Computed values

Task: estimate the r2SCAN result for the point defect Si_O in a-O63.64La18.18Si18.18 (site-to-site average) (remark: the same calculation in HSE06 failed its lab check; a learned potential made the glass).
Answer: trap level E_t − E_v (+/2+) 3.19 eV, trap level E_t − E_v (0/+) 2.79 eV, trap level E_t − E_v (-/0) 3.94 eV, trap level E_t − E_v (2-/-) 3.51 eV, trap level E_t − E_v (0/2+) 2.99 eV and trap level E_t − E_v (2-/0) 3.73 eV

Task: estimate the r2SCAN result for weberite-type Sm3TaO7 (C2221) (remark: signs depend on the cell's orientation).
Answer: Pockels tensor component r41 (electronic part) 0.04 pm/V, Pockels tensor component r63 (electronic part) 0.03 pm/V and Pockels tensor component r52 (electronic part) 0.04 pm/V

Q: What does r2SCAN give for Rh3SnB (P4/mbm)?
A: The shear elastic modulus is 73.7 GPa, the Young's modulus is 199 GPa, the ν is 0.35, the density ρ is 10.5 g cm⁻³, the K is 217 GPa and the Ranganathan–Ostoja-Starzewski anisotropy index is 0.14.

Task: estimate the r2SCAN result for HfTi2GeO8 (Imm2).
Answer: ΔH_f -3.1 eV atom⁻¹

Q: What does r2SCAN give for hexagonal Mn3Sn (temp. 300 K)?
A: The frequency at 50% cumulative lattice thermal conductivity is 85 1/cm and the frequency at 90% cumulative lattice thermal conductivity is 170 1/cm.

Task: estimate the r2SCAN result for the (6-4-21) facet of Li6Mg (R-3).
Answer: E_surf 0.5 J/m2

Task: estimate the r2SCAN+rVV10 with HSE06 band edges result for Nb vacancy in Nb2PS10 (P21212) (site 4c at 0.21 0.75 0.43, in the growth that favours it most) (remark: further charges may be stable).
Answer: formation energy in the +1 charge state with the Fermi level at the valence band maximum 2.16 eV, formation energy in the 0 charge state with the Fermi level at the valence band maximum 1.73 eV, formation energy in the -1 charge state with the Fermi level at the valence band maximum 2.50 eV, formation energy in the -2 charge state with the Fermi level at the valence band maximum 4.27 eV and formation energy in the -3 charge state with the Fermi level at the valence band maximum 6.90 eV

Task: estimate the r2SCAN result for the neutral point defect V_Fe in FeCo5Ga2 (I4/mmm) (32-atom cell, μ_i = μ_i(pure element)).
Answer: E_f 2.5 eV

Task: estimate the r2SCAN+U result for Ba2CuSn2F14 (C2/c).
Answer: electric field gradient V_zz at Ba -7.24 ×10²¹ V/m², (V_xx − V_yy)/V_zz at the Ba site 0.80, magnitude of the Ba quadrupole coupling constant 41.3 MHz, highest Ba NQR frequency 22.8 MHz, electric field gradient V_zz at Cu 15.1 ×10²¹ V/m² and (V_xx − V_yy)/V_zz at the Cu site 0.97

Q: What does LDA give for ScPt2Ni (P4/mmm)?
A: The ΔH_f is -0.9 eV atom⁻¹.

Q: What does r2SCAN+SOC give for cadmium titanate (Pmc21)?
A: The spin splitting of the valence band is 0.00 meV and the SOC-induced conduction-band spin splitting is 0.00 meV.

Q: What does r2SCAN+U+rVV10 give for Rb2VCl4 (I4/mmm)?
A: The energy above hull (E_hull) is 9 meV atom⁻¹ and the density ρ is 3.08 g cm⁻³.

Q: What does r2SCAN give for Ba2Au4ZnSi3 (P-4m2)?
A: The small-sphere absorption in water over the 400–700 nm range is 20 μm²/μm³ and the small-sphere absorption in water over the 700–1350 nm range is 6.7 μm²/μm³.

Q: What does r2SCAN shifted to the HSE06 gap give for LaBiCu2O2Se2 (P4mm)?
A: The computed excess of the optical onset over the energy gap is 0.05 eV, the photon energy at which the direct absorption coefficient reaches 10 μm⁻¹ is 2.46 eV, the α_dir(589 nm) is 4.7 per μm and the limiting efficiency of a 0.5-micrometre-thick solar cell based on the direct absorption spectrum is 29.4 %.

Task: estimate the r2SCAN+U result for AgCuPO4 (Pbca).
Answer: maximum spin moment within an atomic sphere 0.73 Bohr magnetons and E(best non-AM order) − E(best AM order) -1.7 meV per magnetic atom

Q: What does r2SCAN+SOC give for K3BiCd2O6 (C2/m)?
A: The spin splitting of the valence band is 0.00 meV, the valence-band spin-splitting coefficient α is 0.00 eV Å, the SOC-induced conduction-band spin splitting is 0.00 meV and the conduction-band spin-splitting coefficient α is 0.00 eV Å.

Q: What does r2SCAN give for Ba3Rh(BO3)3 (R-3)?
A: The compression modulus is 96 GPa.

Q: What does r2SCAN+SOC give for holes in Ca5Nb4O15 (P-3m1)?
A: The thermopower at 600 K for a doping level of 1e+18 cm⁻³ is 803 uV/K, the thermopower at 600 K for a doping level of 1e+19 cm⁻³ is 605 uV/K, the thermopower at 600 K for a doping level of 1e+20 cm⁻³ is 408 uV/K and the thermopower at 600 K for a doping level of 1e+21 cm⁻³ is 221 uV/K.

Task: estimate the r2SCAN result for KBiW2O8 (C2/c) (at 600 K).
Answer: frequency at which the normalised accumulated lattice thermal conductivity for 100 nm crystallites reaches 50% 90 1/cm and frequency at which the normalised accumulated lattice thermal conductivity for 100 nm crystallites reaches 90% 725 1/cm

Task: estimate the r2SCAN+rVV10 with HSE06 band edges result for Pa-3 ZnSe2(100) on I-42m Cu2CdSnTe4(001).
Answer: valence band offset (film relative to the substrate) -0.405 eV and conduction band offset (film relative to the substrate) 0.735 eV

Q: What does r2SCAN+rVV10 give for C12H18AgN5O3S (Pmn21)?
A: The K is 22.9 GPa.

Task: estimate the PBEsol result for SnPb2TeO4Br2 (Amm2) (biaxial ε_∥ = -2.4%, (100) plane).
Answer: computed smallest valence-to-conduction band gap at the same k-point 1.597 eV

Task: estimate the r2SCAN+D4 result for La6(OH)2As5 (R-3m).
Answer: computed band gap 0.0 eV

Q: What does r2SCAN give for Co2Ni5Ir (Immm)?
A: The density of states at the Fermi level with spin-orbit coupling is 1.12 per eV per atom and the E_coh with spin-orbit coupling is 4.74 eV atom⁻¹.

Q: What does r2SCAN give for Rb2NaReO4 (I-4)?
A: The magnitude of the Re quadrupole coupling constant is 2422 MHz, the highest Re NQR frequency is 727 MHz, the electric field gradient V_zz at O is 5.58 ×10²¹ V/m², the (V_xx − V_yy)/V_zz at the O site is 0.22, the magnitude of the O quadrupole coupling constant is 3.45 MHz and the highest O NQR frequency is 1.03 MHz.

Q: What does r2SCAN give for the (100) facet of Ta4W (I4/m)?
A: The E_surf is 2.9 J/m2.

Task: estimate the HSE06 result for La4SiGeS2 (I-4m2) (remark: without LO-TO splitting).
Answer: highest-frequency Γ mode without LO–TO splitting 235 1/cm

Task: estimate the r2SCAN result for RuSbP (P21/c).
Answer: bare intraband plasma frequency ħω_p 2.82 eV, lowest principal unscreened plasma frequency 2.50 eV, first (lowest) plasmon energy 20.08 eV, solar absorptance α_s (opaque) 52 %, daylight transmittance of a 10 nm film 33 % and energy width ΔE of the hyperbolic window 0.00 eV

Q: What does r2SCAN give for Gd2MoO3(SeO3)3 (P-1) (temp. 300 K)?
A: The frequency at which the normalised accumulated lattice thermal conductivity for 100 nm crystallites reaches 50% is 53 1/cm and the frequency at which the normalised accumulated lattice thermal conductivity for 100 nm crystallites reaches 90% is 134 1/cm.

Task: estimate the r2SCAN result for the neutral point defect V_N in ScTiN (F-43m) (N-rich conditions).
Answer: E_f 5.1 eV

Task: estimate the PET-OMat-S (machine-learned potential) result for SrSiAs2 (I-42d).
Answer: ΔH_f -0.6 eV atom⁻¹

Q: What does HSE06 give for amorphous Si18Ge17S65 (remark: a learned potential made the glass)?
A: The computed bandgap energy with band tails omitted is 3.264 eV.